Simulation summary

Compound & Symmetry & Theory & Result \\
\hline
Tl3Sc3HfTe8 & R-3m & r²SCAN+rVV10 & principal component of the electric field gradient at the hafnium site -4.31 ×10²¹ V/m²; η$_Q$(Hf) 0.00; absolute value of the nuclear quadrupole coupling constant of hafnium 351 MHz; highest NQR transition frequency for Hf 75.3 MHz \\
lanthanum scandium telluride (La$_3$ScTe$_4$) & Cmmm & r²SCAN+rVV10 & principal component of the electric field gradient at the scandium site -0.12 ×10²¹ V/m²; η$_Q$(Sc) 0.16; absolute value of the nuclear quadrupole coupling constant of scandium 0.629 MHz; highest NQR transition frequency for Sc 0.134 MHz \\
lithium magnesium indium bromide (LiMgIn$_2$Br$_5$) & Cmc2$_1$ & r²SCAN+rVV10 & principal component of the electric field gradient at the lithium site 0.081 ×10²¹ V/m²; η$_Q$(Li) 0.60; absolute value of the nuclear quadrupole coupling constant of lithium 0.079 MHz; highest NQR transition frequency for Li 0.042 MHz; principal component of the electric field gradient at the magnesium site 0.30 ×10²¹ V/m²; η$_Q$(Mg) 0.04 \\
ScSbO$_3$ & C2/c & r²SCAN & principal component of the electric field gradient at the antimony site -37.1 ×10²¹ V/m²; η$_Q$(Sb) 0.36; absolute value of the nuclear quadrupole coupling constant of antimony 487 MHz; highest NQR transition frequency for Sb 143 MHz \\
SmV$_2$O$_6$(IO$_3$) & Pbcm & r²SCAN & principal component of the electric field gradient at the iodine site -53.0 ×10²¹ V/m²; η$_Q$(I) 0.06; absolute value of the nuclear quadrupole coupling constant of iodine 881 MHz; highest NQR transition frequency for I 264 MHz \\
zirconium tantalum aluminum carbide (Zr$_2$Ta$_4$Al$_3$C$_3$) & C2/c & r²SCAN & principal component of the electric field gradient at the zirconium site 4.45 ×10²¹ V/m²; η$_Q$(Zr) 0.34; absolute value of the nuclear quadrupole coupling constant of zirconium 19.0 MHz; highest NQR transition frequency for Zr 5.56 MHz \\
lithium actinium platinum oxide (LiAc$_2$PtO$_6$) & P2$_1$/c & r²SCAN & principal component of the electric field gradient at the lithium site 0.05 ×10²¹ V/m²; η$_Q$(Li) 0.72; absolute value of the nuclear quadrupole coupling constant of lithium 0.049 MHz; highest NQR transition frequency for Li 0.027 MHz; principal component of the electric field gradient at the actinium site -11.9 ×10²¹ V/m²; η$_Q$(Ac) 0.47 \\
cesium molybdenum chloride (Cs$_3$MoCl$_6$) & P$\bar{3}$1c & r²SCAN+U+rVV10 & principal component of the electric field gradient at the molybdenum site 0.063 ×10²¹ V/m²; η$_Q$(Mo) 0.00; absolute value of the nuclear quadrupole coupling constant of molybdenum 0.033 MHz; highest NQR transition frequency for Mo 0.010 MHz; principal component of the electric field gradient at the chlorine site 10.6 ×10²¹ V/m²; η$_Q$(Cl) 0.07 \\